DFT results

Formula & Space group & Functional & Result \\
\hline
PbZnO2 & P21/m & DFT-r2SCAN & unit cell volume (Z = 2) 134.0 Å³ \\
W-Au compound WAu & No. 67 & PET-MAD-S 1.6 (machine-learned potential) & unit-cell volume 133.2 Å³; number of atoms in the cell 8; volume per atom 16.65 Å³ \\
Ti-Zr-Co-Rh compound Ti$_4$Zr$_2$CoRh$_5$ & No. 139 & DFT-PBEsol & conventional cell volume 361.3 Å³; number of atoms in the cell 24 \\
Ba-Sn compound Ba$_2$Sn & No. 62 & DFT-r2SCAN & volume of the unit cell (12 atoms) 533.4 Å³ \\
CsCd$_4$Sb$_3$ (cesium cadmium antimonide) & No. 63 & r2SCAN+rVV10 & unit cell volume (32 atoms) 1007 Å³ \\
Cu$_2$Se$_2$SnTe$_2$Zn & No. 5 & r2SCAN+rVV10 & conventional cell volume (16 atoms) 406.1 Å³ \\
ScMg$_2$Rh$_5$P$_2$ (scandium magnesium rhodium phosphide) & No. 127 & DFT-r2SCAN & unit cell volume (20 atoms) 301.6 Å³ \\
GdHf3Ti8O23F & P1 & r2SCANh & conventional cell volume (Z = 1) 419.4 Å³ \\
C8H12S4 & P-1 & rVV10 & conventional cell volume 261.0 Å³; number of atoms in the cell 24 \\
Ca-Cu-Ga compound CaCu$_2$Ga$_2$ & No. 139 & DFT-r2SCAN & unit cell volume 174.4 Å³; number of formula units Z 2 \\
Na$_2$P$_2$Se$_6$Tl$_2$ & No. 12 & r2SCAN+rVV10 & cell volume V 680.4 Å³; number of formula units Z 2 \\
MgMnO$_2$ (magnesium manganese oxide) & No. 12 & MACE-MPA-0 (machine-learned potential) & unit cell volume (Z = 2) 86.05 Å³; volume per atom 10.76 Å³ \\
V-Fe compound V$_3$Fe$_2$ & No. 12 & DFT-r2SCAN & unit cell volume 117.8 Å³; number of formula units Z 2 \\
CsCl-type FeTi & - & EAM (force field) & cell volume V 28.14 Å³; number of atoms in the cell 2 \\
ZnRuAs (zinc ruthenium arsenide) & No. 189 & DFT (LDA) & unit cell volume (Z = 3) 129.7 Å³ \\
TiRhAs (titanium rhodium arsenide) & No. 62 & r2SCAN+rVV10 & conventional cell volume (Z = 4) 177.7 Å³; volume per atom 14.81 Å³ \\
La-Ti-Pd-Ir compound LaTi$_2$PdIr & No. 107 & MACE-MPA-0 (machine-learned potential) & volume of the conventional unit cell (10 atoms) 207.5 Å³ \\
wurtzite MgSe & - & DFT-PBEsol & conventional cell volume (Z = 2) 104.7 Å³ \\
CoPdAs (cobalt palladium arsenide) & No. 216 & PET-OMat-S (machine-learned potential) & unit cell volume 182.6 Å³; number of formula units Z 4 \\
GaNO$_2$Zn$_2$ & No. 36 & PBEsol+U & conventional cell volume (Z = 4) 263.3 Å³; volume per atom 10.97 Å³ \\
LiAuF$_2$ (lithium gold fluoride) & No. 132 & DFT-r2SCAN & unit-cell volume (Z = 2) 121.8 Å³; volume per atom 15.23 Å³ \\
AsMoTe$_2$ & No. 164 & optB86b-vdW & conventional cell volume 202.3 Å³; number of atoms in the cell 8 \\
Sr-Mg compound SrMg$_5$ & No. 191 & DFT-r2SCAN & unit cell volume 167.3 Å³; number of formula units Z 1; volume per atom 27.89 Å³ \\
Al$_4$As$_6$In$_3$Sb & No. 8 & SevenNet-l3i5 (machine-learned potential) & unit cell volume 754.8 Å³; number of formula units Z 2 \\
Lu2Ni2Ga & Immm & SevenNet-l3i5 (machine-learned potential) & conventional cell volume 176.6 Å³; number of formula units Z 2; volume per atom 17.66 Å³ \\
ordered Sn$_{0.5}$Ge$_{0.25}$Si$_{0.25}$ & No. 25 & AM05 & volume of the conventional unit cell 111.8 Å³; number of atoms in the cell 4 \\
tetragonal LaOCl & P4/nmm & DFT-HSE06 & unit-cell volume (6 atoms) 117.2 Å³ \\
AuLa$_2$LiO$_2$S$_2$ & No. 115 & DFT-r2SCAN & unit cell volume (8 atoms) 144.1 Å³ \\
Mg3AsN & P63/mmc & DFT-r2SCAN & cell volume 309.4 Å³; number of formula units Z 4 \\
ZrTaCoNi3 & R3m & DFT-r2SCAN & unit cell volume (hexagonal axes, 18 atoms) 235.9 Å³ \\
CsCuSi$_2$ (cesium copper silicide) & No. 131 & DFT-PBEsol & unit cell volume 362.4 Å³; number of formula units Z 2 \\
Ti$_7$CrN$_8$ (titanium chromium nitride) & No. 164 & SevenNet-l3i5 (machine-learned potential) & unit cell volume 153.5 Å³; number of formula units Z 1; volume per atom 9.591 Å³ \\